First-principles data

Crystal; Symmetry; Case; Method; Remark; Result
Ga3Ti4V; No. 140; -; DFT-r2SCAN; -; "Ti 3d partial density of states at the Fermi level per eV per Ti atom 0.60; V 3d partial density of states at the Fermi level per eV per V atom 0.51; Ga 4s partial density of states at the Fermi level per eV per Ga atom 0.007; Ga 4p partial density of states at the Fermi level per eV per Ga atom 0.13"
C10H11Cl2NO2; No. 7; -; DFT-HSE06; -; "theoretical direct gap Eg^dir 3.37 eV; bandgap calculated with spin–orbit coupling (SOC) 3.37 eV"
GaMgPd2Zn; No. 11; -; DFT-r2SCAN; -; "unscreened intraband plasma energy 5.99 eV; smallest principal Drude plasma energy ħω_p 5.03 eV; lowest plasmon energy 15.11 eV; plasmonic quality factor −ε1/ε2 at 633 nm 0.75; percentage of solar radiation absorbed by an opaque slab 33 %; T_vis of a 10 nm film 36 %"
SbSc6Se5 (10-1); No. 12; -; DFT-r2SCAN; -; surface energy σ 0.45 J m-2
Ge0.625Zn0.375Se; Pnma; random alloy; r2SCAN+rVV10; "The cell didn't keep the structure that is given, since its atoms moved up to 1.7 Å from their sites and it was strained by 10%, so its values are those of a distorted form; The semilocal gap was 0.05 eV narrower at other k-points than at the end members' valleys, so the gap is too wide by about that"; ΔHf -0.31 eV per atom
Ca3O9PbSn2; No. 164; -; M06-SX; -; theoretical min. direct gap 3.109 eV
Co6CuAg; Pmm2; -; WC; -; "electronic density of states near the Fermi level (within about 0.4 eV) 1.069 states/eV per atom; spin polarization P close to the Fermi level -70.62 %; maximum site-projected spin moment 1.774 μ_B"
manganese sulphate; No. 31; -; r2SCAN+U; -; "root-mean-square displacement of Mn along one axis at 0 K 0.048 angstrom; root-mean-square displacement of S along one axis at 0 K 0.042 angstrom; root-mean-square displacement of O along one axis at 0 K 0.061 angstrom"
CsEuO2; No. 194; -; DFT-r2SCAN; -; "O quadrupolar coupling constant CQ (absolute value) 0.850 MHz; position of the highest-frequency peak in the oxygen NQR spectrum 0.255 MHz"
O6PuRb2Y; No. 225; -; DFT-HSE06; -; theoretical direct gap Eg^dir 3.11 eV
Na3CmCl6; No. 146; -; r2SCAN+rVV10; -; cell volume per atom 26.0 Å^3/atom
AgScTe2; P-4m2; -; DFT-HSE06; -; theoretical band gap 2.03 eV
Tm5Ru2; C2/c; -; DFT-r2SCAN; -; "stiffness coefficient c44 41.9 GPa; stiffness coefficient c55 40.2 GPa; stiffness coefficient c66 24.5 GPa; stiffness coefficient c15 2.2 GPa; stiffness coefficient c25 -4.7 GPa; stiffness coefficient c35 0.2 GPa"
Al2AsInP2; No. 119; under uniaxial strain of -3.6% in the [110] direction; DFT-r2SCAN; -; "E_strained − E_unstrained 6.958 meV per atom; uniaxial stress (tension positive) -2.571 GPa"
BiCrIn2O6; No. 146; -; r2SCAN+U; -; "AFM ordering temperature (TN) 4.4 K; mean-field critical temperature 5.3 K; Curie-Weiss temperature θCW -3.0 K; magnon energy bandwidth 1.0 meV; max. magnon speed 0.53 km/s; minimum magnon velocity v_min 0.40 km/s"
Ga2InSb3; No. 9; -; r2SCAN and r2SCAN+rVV10; -; ωLO,max 226 cm⁻¹